Computed values

Task: estimate the PBEsol+D3(BJ) result for sanguite (potassium trichloridocuprate(II)) (P2₁/c, no. 14) (remark: not the ground state; doubtful).
Answer: cell volume 428.0 Å³, number of formula units Z 4 and volume per atom 21.40 Å³

Q: What does DFT (PBEsol) give for Pb2SnSe3 (I4/mmm)?
A: The cell volume (Z = 2) is 330.7 Å³.

Task: estimate the DFT (r2SCAN) result for SrAu2ZnGe (Imm2).
Answer: cell volume (10 atoms) 215.0 Å³ and volume per atom 21.50 Å³

Task: estimate the DFT (PBEsol) result for HfZr₂ (P6̄m2, no. 187).
Answer: cell volume (Z = 1) 65.96 Å³

Q: What does vdW-DF-cx give for chromium(III) oxide chloride (Pmmn, no. 59)?
A: The cell volume (6 atoms) is 95.22 Å³ and the volume per atom is 15.87 Å³.

Q: What does hybrid DFT (HSE06) give for Ti4AgSiN2 (P-6m2)?
A: The cell volume is 102.1 Å³, the number of atoms in the cell is 8 and the volume per atom is 12.76 Å³.

Task: estimate the DFT (LDA) result for Rb₂Ag₂TiSe₄ (C222, no. 21).
Answer: cell volume (18 atoms) 472.4 Å³

Task: estimate the SevenNet-0+D3(BJ) (machine-learned potential) result for HfZrMo₄O₁₆ (Pm, no. 6).
Answer: cell volume 405.9 Å³ and number of atoms in the cell 22

Q: What does DFT (r2SCAN) give for Ba2Ru3O9(OH) (P212121)?
A: The cell volume (Z = 4) is 857.6 Å³.

Q: What does DFT (LDA) give for SnMoSe₄ (P6̄m2, no. 187)?
A: The cell volume (6 atoms) is 133.2 Å³.

Q: What does PET-MAD-S 1.6 (machine-learned potential) give for KLiCdO₂ (P3m1, no. 156)?
A: The cell volume is 72.30 Å³ and the number of atoms in the cell is 5.

Q: What does DFT (PBEsol) give for CoMg₃Zn₅ (P6̄2m, no. 189)?
A: The cell volume is 137.5 Å³ and the number of atoms in the cell is 9.

Task: estimate the DFT (LDA) result for BiSbSi₂O₇ (C2, no. 5).
Answer: cell volume 287.1 Å³ and number of formula units Z 2

Q: What does DFT (r2SCAN) give for Mg₃AgGa₂ (P4/mmm, no. 123)?
A: The cell volume is 110.7 Å³ and the number of atoms in the cell is 6.

Q: What does r²SCAN+D3(BJ) give for SiGeS4 (I41/a)?
A: The cell volume is 514.0 Å³ and the number of atoms in the cell is 24.

Q: What does mBEEF give for Al2CO (P-4m2)?
A: The cell volume is 44.06 Å³, the number of formula units Z is 1 and the volume per atom is 11.02 Å³.